First-principles data

## rhombohedral B2PSb (space group No. 160)
HSE06@PBE results
calculated band-gap energy: 0.94 eV

## orthorhombic InGaAsSb (010) (space group No. 25), 11.0 Å slab
HSEsol results
surface electron affinity: 4.12 eV

## monoclinic CoTeSeBr2 (space group No. 6)
r²SCAN+rVV10 results
E_f: -0.26 eV/atom

## TbAu2Pb5 (space group P4/nmm)
DFT-r2SCAN results
ρ_calc: 12.02 g/cm³
formation energy ΔE_cp relative to the most competing phases: 16 meV atom⁻¹
N(E_F): 0.48 per eV per atom